{"compound": "chalcopyrite CaGeN2", "method": "r2SCAN", "density ρ [g/cm^3]": 4.45, "energy above the convex hull of competing phases [meV/atom]": 7, "atomization energy per atom [eV per atom]": 4.68}
{"compound": "Pt12Ni3Co", "space_group": "P4/mmm, #123", "method": "r2SCAN", "magnetisation μ0M [T]": 0.41}
{"compound": "LaF3", "space_group": "Pmmn, #59", "method": "r2SCAN shifted to the HSE06 gap", "zero-frequency electronic refractive index": 1.64, "optical permittivity ε_opt": 2.70, "real refractive index (589 nm)": 1.65, "optical anisotropy Δn in the long-wavelength limit": 0.023, "refractive-index anisotropy at 589 nm": 0.024, "Abbe value": 96, "lab value": "LaF3 (P-3c1): refractive index = 1.6 (single crystal, at 550 nm, birefringent)"}
{"compound": "Ag2V", "space_group": "Immm, #71", "method": "RPA@PBEsol", "remark": "not the ground state; doubtful: it includes the strain energy of another functional's geometry", "E_f [eV per atom]": 0.34}